DFT results

GGA-PBEsol run on Li₂NaP (R3m, rhombohedral) finished: unit cell volume (hexagonal axes, Z = 3) = 230.0 Å³
rVV10 run on Bi2Sb4S4Te5 (Cm) finished: unit cell volume (30 atoms) = 928.7 Å³
HSE run on Ga₃N₂As (P3m1, trigonal) finished: unit cell volume = 88.28 Å³, number of atoms in the cell = 6, volume per atom = 14.71 Å³
GGA-PBEsol run on BeNaKGeCl₆ (R3, rhombohedral) finished: unit cell volume (hexagonal axes, 30 atoms) = 821.5 Å³
r²SCAN run on ScCuY₂O₆ (P-1, triclinic) finished: unit cell volume (Z = 1) = 122.1 Å³
r²SCAN run on CuSr₂O₂ClBr (I4mm, tetragonal) finished: unit cell volume (Z = 2) = 264.8 Å³
HSE run on CaRu2Ga3 (P6/mmm) finished: unit cell volume = 105.3 Å³, number of formula units Z = 1, volume per atom = 17.54 Å³
GGA-PBEsol run on YNi2B2Si (I4/mmm) finished: unit cell volume (Z = 2) = 151.4 Å³
rVV10 run on Bi₂Te₃ (dibismuth tritelluride) (R3m, rhombohedral) finished: unit cell volume (hexagonal axes) = 549.1 Å³, number of atoms in the cell = 15
GGA-PBEsol run on BaO6 (C2/c) finished: unit cell volume = 417.6 Å³, number of formula units Z = 4
GGA-PBEsol run on ordered Mg₀.₇₅Zn₀.₂₅O (C2/m, monoclinic) finished: unit cell volume = 151.1 Å³, number of atoms in the cell = 16
r²SCAN run on Ti3Os (Immm) finished: unit cell volume = 126.1 Å³, number of formula units Z = 2
rigid-ion Morse (force field) run on TiSnSi₂O₈ (Pmmm, orthorhombic) finished: unit cell volume (Z = 1) = 117.2 Å³
rev-vdW-DF2 run on H₂Hg₂O₃ (P-3m1, trigonal) finished: unit cell volume = 85.36 Å³, number of formula units Z = 1, volume per atom = 12.19 Å³
r²SCAN run on CsCr3S3 (Fmmm) finished: unit cell volume (56 atoms) = 1365 Å³
r²SCAN run on Ga₆V₁₀C (P-31m, trigonal) finished: unit cell volume = 225.8 Å³, number of formula units Z = 1
MACE-MPA-0 (machine-learned potential) run on Ga₂CuIr₂CrZr₂ (P-4m2, tetragonal) finished: unit cell volume = 127.4 Å³, number of formula units Z = 1
GGA-PBEsol run on Bi₂NiU (P4/nmm, tetragonal) (remark: not the ground state) finished: unit cell volume = 179.7 Å³, number of atoms in the cell = 8
PET-OMAD-S (machine-learned potential) run on SnHgLi₂Te₄ (I-42m, tetragonal) finished: unit cell volume (Z = 2) = 511.7 Å³
LAK run on TiZrHf₂N₄ (P2/m, monoclinic) finished: unit cell volume = 92.11 Å³, number of atoms in the cell = 8
r²SCAN run on Sn₂Mg₅Ba (Immm, orthorhombic) finished: unit cell volume = 437.6 Å³, number of atoms in the cell = 16, volume per atom = 27.35 Å³
r²SCAN run on Pb2HgZnTe4 (Pmm2) finished: unit cell volume (8 atoms) = 312.5 Å³
GGA-PBE run on Cs4BiCl (I41/a) finished: unit cell volume (24 atoms) = 1505 Å³
r²SCAN+rVV10 run on InTa3Se6 (P-62m) finished: unit cell volume (10 atoms) = 249.2 Å³, volume per atom = 24.92 Å³
GGA-PBE run on SrRuO₃ (monostrontium ruthenate) (I4/mcm, tetragonal) finished: unit cell volume (20 atoms) = 248.0 Å³
r²SCAN run on SrGaO₄B (Pccn, orthorhombic) finished: unit cell volume (56 atoms) = 795.8 Å³
PET-OMAD-S (machine-learned potential) run on GaInNSb (P3m1, trigonal) finished: unit cell volume = 85.71 Å³, number of formula units Z = 1, volume per atom = 21.43 Å³
r²SCAN+U run on VCrGaLiO₇ (P1, triclinic) finished: unit cell volume = 126.4 Å³, number of atoms in the cell = 11, volume per atom = 11.49 Å³
SevenNet-0 (machine-learned potential) run on Hf3TiN (Pm-3m) finished: unit cell volume = 90.35 Å³, number of formula units Z = 1
PET-OMat-S (machine-learned potential) run on HgCd₂Se₃ (Imm2, orthorhombic) finished: unit cell volume = 362.5 Å³, number of atoms in the cell = 12, volume per atom = 30.21 Å³
r²SCAN+D4 run on Ta₂Sb₃S₄ (P-3m1, trigonal) finished: unit cell volume (Z = 1) = 194.0 Å³
SOGGA11 run on WV (Cmmm, orthorhombic) finished: unit cell volume = 60.54 Å³, number of formula units Z = 2